crystal & symmetry & method & unit-cell volume [Å³] & number of atoms in the cell \\
\hline
Ni2TiIn & Fm-3m & revPBE+D3 & 218.1 & 16 \\